{"formula": "NbTa2Li6O6", "sg": "P-31m", "xc": "PBEsol", "volume of the unit cell (15 atoms) [Å³]": 133.7}
{"formula": "bismuth selenide", "sg": "P21/m", "xc": "SCAN+rVV10", "volume of the unit cell (Z = 2) [Å³]": 304.1}
{"formula": "Na2Si25C24H15I", "sg": "P1", "xc": "r²SCAN", "volume of the unit cell (67 atoms) [Å³]": 830.1, "volume per atom [Å³]": 12.39}
{"formula": "Bi2O2Se", "sg": "I4/mmm", "xc": "PET-OMat-S+D3(BJ) (machine-learned potential)", "volume of the unit cell (10 atoms) [Å³]": 183.5}
{"formula": "Al2CuTi", "sg": "P4/mmm", "xc": "r²SCAN", "volume of the unit cell [Å³]": 57.82, "number of formula units Z": 1, "volume per atom [Å³]": 14.45}
{"formula": "cesium hydroxide", "sg": "Cmc21", "xc": "PBE+D3", "volume of the unit cell [Å³]": 223.2, "number of formula units Z": 4}
{"formula": "HfSiP2", "sg": "Pm", "xc": "PET-OMAD-S (machine-learned potential)", "volume of the unit cell [Å³]": 64.56, "number of atoms in the cell": 4}
{"formula": "NiTaGe", "sg": "Pnma", "xc": "LDA", "volume of the unit cell [Å³]": 162.6, "number of formula units Z": 4, "volume per atom [Å³]": 13.55}
{"formula": "ordered TiSi0.5Ge1.5", "sg": "Amm2", "xc": "PET-MAD-S 1.6 (machine-learned potential)", "volume of the unit cell (12 atoms) [Å³]": 184.6}
{"formula": "Ag8CuCd3Sn4Se12S4", "sg": "Cm", "xc": "r2SCAN+rVV10", "volume of the unit cell [Å³]": 1660, "number of formula units Z": 2}
{"formula": "Ba2HFCl2", "sg": "P-4m2", "xc": "HSE12", "volume of the unit cell (Z = 1) [Å³]": 139.9}
{"formula": "Sn2Pb2Se2TeS", "sg": "Cm", "xc": "r²SCAN", "volume of the unit cell [Å³]": 469.5, "number of atoms in the cell": 16}
{"formula": "Mg5Ag2Sb4", "sg": "Cmm2", "xc": "r²SCAN", "volume of the unit cell [Å³]": 579.0, "number of atoms in the cell": 22, "volume per atom [Å³]": 26.32}
{"formula": "Y2Co2In", "sg": "Cmmm", "xc": "r²SCAN", "volume of the unit cell [Å³]": 210.5, "number of formula units Z": 2}
{"formula": "SnLu2MgO6", "sg": "R-3", "xc": "OFR2", "volume of the unit cell (hexagonal axes, 30 atoms) [Å³]": 371.4, "volume per atom [Å³]": 12.38}
{"formula": "Sr4SiP4", "sg": "P42/nmc", "xc": "r2SCAN+rVV10", "volume of the unit cell [Å³]": 477.5, "number of formula units Z": 2}
{"formula": "NaSbSe2", "sg": "R-3m", "xc": "PET-OMat-S (machine-learned potential)", "volume of the unit cell (hexagonal axes) [Å³]": 317.6, "number of formula units Z": 3}
{"formula": "AgPd2Hf", "sg": "I4/mmm", "xc": "HISS", "volume of the unit cell (8 atoms) [Å³]": 131.7, "volume per atom [Å³]": 16.46}
{"formula": "Cs2MnBr2Cl4", "sg": "I4/mmm", "xc": "r2SCAN+U+rVV10", "volume of the unit cell [Å³]": 538.7, "number of atoms in the cell": 18}
{"formula": "zincblende GeSi", "xc": "r²SCAN", "volume of the unit cell [Å³]": 170.5, "number of formula units Z": 4}
{"formula": "AlSrF6", "sg": "Fm-3m", "xc": "HSEsol", "volume of the unit cell (32 atoms) [Å³]": 581.7}
{"formula": "ScSr2SbO6", "sg": "I4/m", "xc": "r2SCAN+rVV10", "volume of the unit cell (Z = 2) [Å³]": 258.3, "volume per atom [Å³]": 12.91}
{"formula": "γ-nitrogen (N)", "xc": "r2SCAN+D3(BJ)", "remark": "doubtful: two programs disagree under rev-vdW-DF2", "volume of the unit cell (4 atoms) [Å³]": 76.24}
{"formula": "TiZr2C3", "sg": "Immm", "xc": "PBE", "volume of the unit cell (Z = 2) [Å³]": 146.0}
{"formula": "Li2SnO3", "sg": "C2/c", "xc": "PET-OMat-S (machine-learned potential)", "volume of the unit cell [Å³]": 242.9, "number of atoms in the cell": 24}
{"formula": "sodium iodide", "sg": "Fm-3m", "xc": "PBEsol", "volume of the unit cell (Z = 4) [Å³]": 263.1}
{"formula": "TaPb2YO6", "sg": "P4/mmm", "xc": "PBE", "volume of the unit cell [Å³]": 150.1, "number of atoms in the cell": 10}
{"formula": "Sn", "sg": "P43212", "xc": "PBEsol", "volume of the unit cell [Å³]": 354.5, "number of atoms in the cell": 12}
{"formula": "KAuRe2O8", "sg": "I-4", "xc": "PBEsol", "volume of the unit cell [Å³]": 358.7, "number of formula units Z": 2}
{"formula": "RuTaHf2", "sg": "P4/mmm", "xc": "LDA", "volume of the unit cell [Å³]": 69.83, "number of formula units Z": 1}
{"formula": "In4N2AsSb", "sg": "Pmm2", "xc": "r2SCAN+rVV10", "volume of the unit cell [Å³]": 179.0, "number of formula units Z": 1, "volume per atom [Å³]": 22.38}
{"formula": "Cr3NiO6", "sg": "I41/amd", "xc": "r2SCAN+U", "volume of the unit cell [Å³]": 863.2, "number of formula units Z": 8}